| Crystal | Functional | Logarithmic mean energy of the phonons that couple in r2SCAN [meV] | London penetration depth without defects in r2SCAN [nm] | Coherence length without defects in r2SCAN [nm] | Spread of the superconducting gap over the Fermi surface in r2SCAN [%] |
|---|---|---|---|---|---|
| rock-salt scandium monoselenide | r2SCAN | 8.0 | 51 | 31 | 62 |